Computed values

1. ZrTi2N4 (Cmcm): r2SCAN meta-GGA (remark: has imaginary modes; may be too low, without LO-TO splitting) largest phonon frequency in the Brillouin zone 745 cm⁻¹
2. CdPb4Se2Te3 (C2/m, No. 12), at 1.5 GPa: r2SCAN meta-GGA a-axis length 14.63 Å, lattice parameter b 4.453 Å, lattice constant c 10.80 Å, volumetric mass density 8.087 g/cm³, ⟨dNN⟩ 2.997 Å, average Pb-site bond length (6 nearest neighbors) 3.166 Å